Simulation summary

With r2SCAN+U, we obtain for orthorhombic trilithium hexafluoroferrate a stiffness matrix element C$_{44}$ of 38.4 GPa, a stiffness matrix element C$_{55}$ of 27.9 GPa and a stiffness matrix element C$_{66}$ of 31.2 GPa.